First-principles data

Calculations on Ag₃LaGa₂O₆ (C2/m) with MGGAC (remark: doubtful) yield a hole mass (harmonic mean over directions) of 1.462 m_e. With LMBJ, we obtain for Cs₄Au₂HCl (P2/m) a hole mass (harmonic mean over directions) of 1.287 m_e. Calculations on LaAlF₆ (Fm3̄m) with r²SCAN (remark: doubtful) yield a hole mass (harmonic mean over directions) of 5.759 m_e. Calculations on Ba2YAuO6 (Fm-3m) with r²SCAN (remark: doubtful) yield a hole mass (harmonic mean over directions) of 2.740 m_e. With PBEsol, we obtain for AlSn₂NbO₆ (Amm2) a hole mass (harmonic mean over directions) of 0.478 m_e. With rVV10, we obtain for C₁₄H₈Se₂ (P2₁/c) (remark: doubtful) a hole mass (harmonic mean over directions) of 2.096 m_e. Calculations on Al3NP2 (P-4m2) with LAK (remark: doubtful) yield a hole mass (harmonic mean over directions) of 0.456 m_e. With r²SCAN, we obtain for Cu₂MnHfS₄ (I4̄2m) a hole mass (harmonic mean over directions) of 1.496 m_e and a largest spin moment on one atom of 4.280 μB. Calculations on Cs₂K₂BeSb₂ (R3̄m) with r²SCAN (remark: doubtful) yield a hole mass (harmonic mean over directions) of 1.436 m_e. Calculations on YAgSe₂ (C2/m) with MVS yield a hole mass (harmonic mean over directions) of 0.451 m_e. With PBEsol, we obtain for Ti2Sn3C5 (R3m) a hole mass (harmonic mean over directions) of 0.431 m_e, a shear modulus (Hill average) of 65.34 GPa, a Young's modulus (Hill average) of 170.7 GPa, an elastic constant C11 of 256.9 GPa and an elastic constant C12 of 116.6 GPa. Calculations on NbIrSn (F4̄3m) with r²SCAN (remark: doubtful) yield a hole mass (harmonic mean over directions) of 0.702 m_e. Calculations on BaCaV₂O₇ (C2) with r2SCAN+D3(BJ)-ATM yield a hole mass (harmonic mean over directions) of 3.990 m_e. With r2SCAN+D3(BJ), we obtain for C₅H₅ClIAs (P2₁/m) (remark: doubtful) a hole mass (harmonic mean over directions) of 3.482 m_e. With HSE06+D3(BJ), we obtain for Br2ICl (C2/m) (remark: doubtful: it relaxed to a cell whose proportions differ from the given one's by over 8%) a hole mass (harmonic mean over directions) of 1.221 m_e, a shear modulus (Hill average) of 5.63 GPa, a Young's modulus (Hill average) of 14.44 GPa, a highest zone-centre vibration of the computed cell of 279.1 cm⁻¹, an energy of mixing from BrCl and BrI in the Cmcm structure of -18.56 meV/atom and a Poisson's ratio (Hill average) of 0.283. With EV93, we obtain for NaLaSSe (R3m) a hole mass (harmonic mean over directions) of 1.637 m_e. With PBEsol, we obtain for InScZnO4 (R3m) a hole mass (harmonic mean over directions) of 1.907 m_e, a shear modulus (Hill average) of 53.30 GPa, a Young's modulus (Hill average) of 143.7 GPa, an elastic constant C11 of 250.1 GPa and an elastic constant C12 of 157.4 GPa. With r2SCAN+D3(BJ)-ATM, we obtain for KMgCuS₂ (P2/c) (remark: doubtful) a hole mass (harmonic mean over directions) of 1.083 m_e. With OFR2, we obtain for CdZn₃STe₃ (Amm2) a hole mass (harmonic mean over directions) of 0.235 m_e. With HSE06+D3(BJ), we obtain for C3H20N4O10 (Fmm2) (at 1 GPa) (remark: doubtful) a hole mass (harmonic mean over directions) of 5.843 m_e. With optB88-vdW, we obtain for LuClBr₂ (C2/m) a hole mass (harmonic mean over directions) of 1.171 m_e. Calculations on AlPS₂Se₂ (P1) with PBEsol (remark: doubtful) yield a hole mass (harmonic mean over directions) of 0.813 m_e. Calculations on CsKS (R3̄m) with TASK (remark: doubtful) yield a hole mass (harmonic mean over directions) of 3.710 m_e. With r²SCAN, we obtain for ScSiGeTaO8 (I-4m2) (+1.6% biaxial strain in the (001) plane) a hole mass (harmonic mean over directions) of 2.686 m_e, an energy relative to the unstrained cell of 5.939 meV/atom and a mean in-plane stress, positive in tension of 5.764 GPa.